RhIn2 (space group Cmc21, no. 36), [001] axis strained uniaxially by +1.5% / DFT-r2SCAN (remark: without LO-TO splitting) / top zone-centre optical mode 222 cm^-1